{"formula": "BiPtSe", "sg": "P213, no. 198", "xc": "r²SCAN", "Cv (T = 50 K) [J/(mol K)]": 35.1, "Cv (T = 100 K) [J/(mol K)]": 59.4, "Cv (T = 200 K) [J/(mol K)]": 70.2, "Cv (T = 298 K) [J/(mol K)]": 72.9, "Cv (T = 600 K) [J/(mol K)]": 74.4, "Cv (T = 1000 K) [J/(mol K)]": 74.7}
{"formula": "Sr4GaTaO8", "sg": "Cmmm", "xc": "r²SCAN", "Cv (T = 50 K) [J/(mol K)]": 59, "Cv (T = 100 K) [J/(mol K)]": 147, "Cv (T = 200 K) [J/(mol K)]": 244, "Cv (T = 298 K) [J/(mol K)]": 288, "Cv (T = 600 K) [J/(mol K)]": 330, "Cv (T = 1000 K) [J/(mol K)]": 342}
{"formula": "LaGeSbO6", "sg": "P312", "xc": "r²SCAN", "Cv (T = 50 K) [J/(mol K)]": 26.1, "Cv (T = 100 K) [J/(mol K)]": 65.7, "Cv (T = 200 K) [J/(mol K)]": 128.7, "Cv (T = 298 K) [J/(mol K)]": 166.5, "Cv (T = 600 K) [J/(mol K)]": 206.1, "Cv (T = 1000 K) [J/(mol K)]": 217.8}
{"formula": "Sr2V2O7", "sg": "P-1, no. 2", "xc": "r²SCAN", "Cv (T = 50 K) [J/(mol K)]": 43, "Cv (T = 100 K) [J/(mol K)]": 101, "Cv (T = 200 K) [J/(mol K)]": 170, "Cv (T = 298 K) [J/(mol K)]": 207, "Cv (T = 600 K) [J/(mol K)]": 251, "Cv (T = 1000 K) [J/(mol K)]": 265}